* VCr14Fe (space group Cmmm): r²SCAN + spin-orbit coupling orbital moments (spins along c, V) -0.017 μB, orbital moments (spins along b, V) -0.016 μB
* Fe2MoSi (space group P4/mmm): r²SCAN + spin-orbit coupling orbital moments (spins along c, Fe) 0.048 μB
* rhombohedral ZnRu3La2 (space group R-3m): r²SCAN + spin-orbit coupling orbital moments (spins along a, La) -0.001 μB
* cubic AuCo4Hf (space group F-43m): r²SCAN + spin-orbit coupling orbital moments (spins along a, Hf) -0.026 μB, orbital moments (spins along a, Co) 0.088 μB, orbital moments (spins along a, Au) -0.005 μB
* orthorhombic Pd4CoTi5 (space group Pmm2): r²SCAN + spin-orbit coupling orbital moments (spins along c, Co) 0.049 μB, orbital moments (spins along b, Co) 0.051 μB
* tetragonal Pd4Fe (space group I4/m): r²SCAN + spin-orbit coupling orbital moments (spins along a, Pd) 0.031 μB
* tetragonal AgFe2Hf3 (space group P4/mmm): r²SCAN + spin-orbit coupling orbital moments (spins along c, Fe) 0.032 μB
* tetragonal Al2Pt9Mn (space group P4/mmm): r²SCAN + spin-orbit coupling orbital moments (spins along a, Mn) 0.020 μB
* Mo2CoRh5 (space group Amm2): r²SCAN + spin-orbit coupling orbital moments (spins along b, Co) 0.063 μB, orbital moments (spins along a, Co) 0.066 μB
* VO (space group Pmmn): r²SCAN + spin-orbit coupling orbital moments (spins along a, V) -0.023 μB, orbital moments (spins along b, V) -0.024 μB
* monoclinic Ge2VI6 (space group C2/m): r²SCAN + spin-orbit coupling orbital moments (spins along [−0.01 0 1], V) 0.023 μB, orbital moments (spins along b, V) 0.018 μB
* tetragonal In5ZnCo2 (space group P4_2/m): r²SCAN + spin-orbit coupling orbital moments (spins along c, Co) 0.032 μB, orbital moments (spins along a, Co) 0.036 μB